BiCuSeO (space group P4/nmm) by LDA+SOC => unit cell volume 132.0 Å³, number of atoms in the cell 8
Cr₃Ta₄ (space group P6/mmm, #191) by PET-OMat-S (machine-learned potential) => unit cell volume 108.7 Å³, number of formula units Z 1